Calculated properties

At the SevenNet-l3i5 (machine-learned potential) level, Y at the Zr position (4-fold site) in ordered Zr$_{0.75}$Ti$_{0.25}$O$_2$ [Fmm2] (1-in-6 replacement) shows a substitution energy E$_{sub}$ of 1.7 eV.

According to DFT-PBEsol, As substituting for S (site 3 of 4) in Ca2GeS4 [P21] (1 in 16) has a substitution energy E$_{sub}$ of 2.4 eV.

According to DFT-PBEsol, Cd at the Ag position in silver nitrate (AgNO$_3$) [R-3c] (1-in-6 replacement) has a substitution energy E$_{sub}$ of -0.7 eV.

At the DFT-PBEsol level, B at the Cu position in Cu$_3$AsS$_4$ [P-43m] (1-in-12 replacement) shows a substitution energy E$_{sub}$ of -0.1 eV.

At the r2SCAN+D3(BJ)-ATM level, As substituting for S in 1T-NbS2 [P-3m1] (1 in 18) shows a substitution energy E$_{sub}$ of 1.7 eV.

According to DFT-r2SCAN, Mo at the Fe position (next to 4 Fe and 8 Ni) in Fe$_3$Ni$_5$ [Cmmm] (1-in-12 replacement) (remark: doubtful) has a substitution energy E$_{sub}$ of 1.0 eV.

According to vdW-DF3-opt1, Sb at the As position (site 4 of 4) in InGa$_6$As$_7$ [I-4m2] (1-in-35 replacement) (remark: doubtful: it includes the strain energy of another functional's geometry) has a substitution energy E$_{sub}$ of 0.5 eV.

According to DFT-PBEsol, Cd at the Mg position in MgBeSi$_2$P$_4$ [I-4] (1-in-4 replacement) has a substitution energy E$_{sub}$ of 0.8 eV.

At the r2SCAN+rVV10 level, Cl substituting for S in HfSn3S2Se6 [P2/m] (1 in 4) shows a substitution energy E$_{sub}$ of -0.6 eV.

According to DFT-r2SCAN, Al at the Si position (site 1 of 3) in Y$_2$Ir$_3$Si$_5$ [C2/c] (1-in-20 replacement) has a substitution energy E$_{sub}$ of 0.2 eV.

According to MACE-MPA-0 (machine-learned potential), Ba substituting for Sr (12-fold site) in Sr9In3O2 [P-3m1] (1 in 18) has a substitution energy E$_{sub}$ of 0.2 eV.

At the r2SCAN+rVV10 level, Bi substituting for Sb in double perovskite Ba2YSbO6 [Fm-3m] (1 in 4) shows a substitution energy E$_{sub}$ of 3.0 eV.

At the DFT-r2SCAN level, Ag at the Mg position (site 1 of 2) in ordered Mg$_{0.5}$Hg$_{0.5}$S [P1] (1-in-8 replacement) shows a substitution energy E$_{sub}$ of 4.0 eV.

According to DFT-PBEsol, Rb at the Ba position in Ba$_2$Nb$_5$O$_9$ [P4/mmm] (1-in-4 replacement) has a substitution energy E$_{sub}$ of 1.8 eV.

According to DFT-PBEsol, Sr at the In position (site 1 of 3) in Pt$_3$In$_2$ [P6$_3$/mmc] (1-in-16 replacement) (remark: doubtful) has a substitution energy E$_{sub}$ of 0.2 eV.

According to DFT-PBEsol, Ni at the Si position in barium disilicide (BaSi$_2$) [P4$_3$32] (1-in-16 replacement) (remark: doubtful: it includes the strain energy of another functional's geometry) has a substitution energy E$_{sub}$ of -0.1 eV.

At the DFT-PBEsol level, Pt substituting for Cu in Ti2Ta2Ru3Cu [R3m] (1 in 4) shows a substitution energy E$_{sub}$ of -1.0 eV.

At the DFT-PBEsol level, Pd at the Ag position (site 4 of 4) in Ag$_4$CdGe$_2$S$_7$ [Cc] (1-in-8 replacement) (remark: doubtful) shows a substitution energy E$_{sub}$ of 0.6 eV.

At the SOGGA level, Fe at the Co position (14-fold site) in Co$_5$Al$_6$ [C2/m] (1-in-15 replacement) shows a substitution energy E$_{sub}$ of 0.4 eV.

At the DFT-PBEsol level, Ge at the Ga position (next to 4 P) in In$_5$Ga$_2$P$_5$As$_2$ [Cm] (1-in-6 replacement) (remark: doubtful) shows a substitution energy E$_{sub}$ of 1.0 eV.

At the DFT (LDA) level, Na at the Nb position in C15 NbCr$_2$ [Fd-3m] (1-in-8 replacement) (remark: doubtful: it includes the strain energy of another functional's geometry) shows a substitution energy E$_{sub}$ of 3.4 eV.

According to DFT-HSE06, Sn at the Zn position in Mg$_6$IrZn [I4/mmm] (1-in-9 replacement) (remark: doubtful) has a substitution energy E$_{sub}$ of 0.7 eV.

At the DFT-r2SCAN level, Zn at the Cu position in AgCuIn$_4$ [Fmmm] (1-in-4 replacement) shows a substitution energy E$_{sub}$ of 0.1 eV.

According to DFT-HSE06, Ag substituting for V in CaV2O5 [P21/m] (1 in 8) has a substitution energy E$_{sub}$ of 8.9 eV.